With r²SCAN with HSE06 band edges, we obtain for V_W in α-La2O6W (crystallographic site 2a located at 0, 0.25, 0.52) a zero phonon line (electron capture at charge -3) of 2.18 eV, a relaxation energy (electron capture at charge -3) of 1.87 eV, a mean phonon energy (electron capture at charge -3) of 51 meV, a lower bound on the Huang Rhys factor (electron capture at charge -3) of 36.7 and a classical barrier to nonradiative capture (electron capture at charge -3) of 0.01 eV.
Calculations on Sn on Sb's site in RbSbBrF3 (P-1) with r²SCAN with HSE06 band edges yield a zero phonon line (electron capture at charge 0) of 3.12 eV, a relaxation energy (electron capture at charge 0) of 1.49 eV, a mean phonon energy (electron capture at charge 0) of 33 meV, a lower bound on the Huang Rhys factor (electron capture at charge 0) of 44.6, a classical barrier to nonradiative capture (electron capture at charge 0) of 0.44 eV and an emission peak if radiative (electron capture at charge 0) of 1.63 eV.
Calculations on Cd vacancy in MgCd2Te3 (Cc) (site 4a at 0.0 0.25 0.5) with r²SCAN+rVV10 with HSE06 band edges (remark: further charges may be stable) yield a zero phonon line (electron capture at charge -1) of 1.15 eV, a relaxation energy (electron capture at charge -1) of 0.28 eV, a mean phonon energy (electron capture at charge -1) of 16 meV, a lower bound on the Huang Rhys factor (electron capture at charge -1) of 17.3, a classical barrier to nonradiative capture (electron capture at charge -1) of 0.68 eV and an emission peak if radiative (electron capture at charge -1) of 0.87 eV.
With r²SCAN+rVV10 with HSE06 band edges, we obtain for Si_Al in defect chalcopyrite Al2CdTe4 (2b (0, 0, 0.5)) a zero phonon line (hole capture at charge 0) of 1.76 eV, a relaxation energy (hole capture at charge 0) of 0.30 eV, a mean phonon energy (hole capture at charge 0) of 20 meV, a lower bound on the Huang Rhys factor (hole capture at charge 0) of 15.2, a classical barrier to nonradiative capture (hole capture at charge 0) of 1.75 eV and an emission peak if radiative (hole capture at charge 0) of 1.46 eV.
With r²SCAN+rVV10 with HSE06 band edges, we obtain for Sn_Bi in BiHO6Se2 (Cc, monoclinic) a zero phonon line (electron capture at charge 0) of 2.66 eV, a relaxation energy (electron capture at charge 0) of 1.26 eV, a mean phonon energy (electron capture at charge 0) of 57 meV, a lower bound on the Huang Rhys factor (electron capture at charge 0) of 22.2, a classical barrier to nonradiative capture (electron capture at charge 0) of 0.39 eV and an emission peak if radiative (electron capture at charge 0) of 1.40 eV.
Calculations on S_N in N6Sr5Ti2 (C2/c, monoclinic) (8f site, fractional coordinates 0.21, 0.1, 0.43) with r²SCAN with HSE06 band edges (remark: further charges may be stable) yield a zero phonon line (hole capture at charge 0) of 1.68 eV, a relaxation energy (hole capture at charge 0) of 0.49 eV, a mean phonon energy (hole capture at charge 0) of 65 meV, a lower bound on the Huang Rhys factor (hole capture at charge 0) of 7.4, a classical barrier to nonradiative capture (hole capture at charge 0) of 0.74 eV and an emission peak if radiative (hole capture at charge 0) of 1.20 eV.
With r²SCAN with HSE06 band edges, we obtain for V_Mg in MgS3Zn2 (Imm2, orthorhombic) a zero phonon line (electron capture at charge -1) of 2.01 eV, a relaxation energy (electron capture at charge -1) of 0.52 eV, a mean phonon energy (electron capture at charge -1) of 28 meV, a lower bound on the Huang Rhys factor (electron capture at charge -1) of 18.4, a classical barrier to nonradiative capture (electron capture at charge -1) of 1.08 eV and an emission peak if radiative (electron capture at charge -1) of 1.49 eV.
With r²SCAN with HSE06 band edges, we obtain for N_O in BiCuO8W2 (P-1, triclinic) (Wyckoff site 2i, x = 0.46, y = 0.3, z = 0.52) (remark: further charges may be stable) a zero phonon line (electron capture at charge 0) of 1.78 eV, a relaxation energy (electron capture at charge 0) of 0.54 eV, a mean phonon energy (electron capture at charge 0) of 45 meV, a classical barrier to nonradiative capture (electron capture at charge 0) of 0.72 eV, an emission peak if radiative (electron capture at charge 0) of 1.24 eV and an emission width at 300 K (electron capture at charge 0) of 0.44 eV.